First-principles data

formula, space group, method, result
ThZr3Pt4, Pmma, r2SCAN, unit-cell volume (16 atoms) 328.0 Å³
InCuSe2, No. 115, PET-OMat-S (machine-learned potential), unit cell volume 101.4 Å³; number of atoms in the cell 4; volume per atom 25.35 Å³